DFT results

## CN2Nb2Zr [I4/mmm, tetragonal]
RPBE results
density of electronic states g(E) within roughly 0.2 eV on either side of the Fermi level: 0.395 states/eV per atom

## zinc-blende TeZn, under biaxial strain of +0.5% in the (001) plane
DFT (LDA) results
harmonic average of the effective mass of holes over crystal directions: 0.178 m_e
E_strain: 0.299 meV per atom
half-trace of the in-plane stress tensor (compression negative): 0.356 GPa
lab value: unstrained TeZn (F-43m): hole mass = 0.6 m_e (300 K)

## NdTiNbO6 [P212121]
DFT-r2SCAN results
formation energy from the elements: -3.37 eV atom⁻¹

## Co6Y [Pnnm, orthorhombic]
DFT-r2SCAN results
crystal density: 7.81 g/cm³
E_hull (compound itself excluded from the hull): 29 meV per atom
E_coh: 4.70 eV atom⁻¹
electronic density of states at the Fermi level N(E_F): 0.46 per eV per atom